Simulation summary

formula & symmetry & theory & remark & result \\
\hline
hexagonal Ce5Si3 (cerium silicide) & P63/mcm, #193 & r²SCAN & - & net magnetic moment 7.80 μB per formula unit \\
orthorhombic MgIrRuMnC & Pmmm, #47 & r2SCAN+rVV10 & not the ground state & total magnetic moment 3.84 μB per formula unit \\